DFT results

When MoSTe (R3m) is calculated with r²SCAN+D3(BJ), the mean atomic volume is 21 Å^3/atom.
We ran DFT-r2SCAN on CuRhCoNb (#216) and found that its net spin moment is 0.0 Bohr magnetons per atom.
When BiScSe (#139) is calculated with DFT-PBEsol, the lowest ω_opt(Γ) (< 0 if imaginary) is -33.24 1/cm.
We ran PET-OMat-S (machine-learned potential) on PtLa2S (#166) and found that its bulk modulus B_0 is 63 GPa.
When CdHgTe2 (#8) is calculated with r²SCAN+rVV10, the mean atomic volume is 35 Å^3/atom.
We ran DFT-r2SCAN on PaGaBaO5 (#15) and found that its average Bader volume of Ba is 25.1 Å3, its average Bader volume of Ga is 9.5 Å3, its average Bader volume of Pa is 15.7 Å3 and its average Bader volume of O is 16.6 Å3.
When SnNa2SiS4 (#31) is calculated with r²SCAN+rVV10, the electron effective mass along the b axis is 0.34 mₑ, the m_e*[100] is 0.69 mₑ and the c-axis electron effective mass is 0.80 mₑ.
We ran r²SCAN with HSE06 band edges on the O_P defect in Na3As-type Li3P and found that its (0/+) donor level above the valence band is 1.27 eV and its (0/+) donor level below the conduction band is 0.04 eV.